Calculated properties

YPtAs [P6_3mc]
functional: DFT-HSE06
conventional cell volume (Z = 2): 120.2 Å³

BaAu2Al [Pnma]
functional: DFT-r2SCAN
conventional cell volume: 399.4 Å³
number of formula units Z: 4
volume per atom: 24.96 Å³